Simulation summary

1. a-Si0.3636N0.1818O0.4545, Mo_Si center: HSE06 (remark: this method missed its lab check in oxides; a learned potential made the glass; HSE06 spreads holes too much in silica; only 3 of 6 sites gave a value; often inside a band) standard deviation over sites of the vertical level above valence band (charge +1 to +2) 0.31 eV
2. a-Si–N (42.9 at.% Si and 57.1 at.% N), Sn_Si center: HSE06 (remark: this method missed its lab check in oxides; a learned potential made the glass) standard deviation over sites of the vertical level above valence band (charge -1 to 0) 0.43 eV, standard deviation over sites of the vertical level above valence band (charge -1 to -2) 0.40 eV, standard deviation over sites of the vertical level above valence band (charge -2 to -1) 0.64 eV
3. a-Al0.4O0.6, N_i center: HSE06 (remark: this method missed its lab check; a learned potential made the glass; only 3 of 6 sites gave a value) standard deviation over sites of the vertical level above valence band (charge -2 to -1) 0.51 eV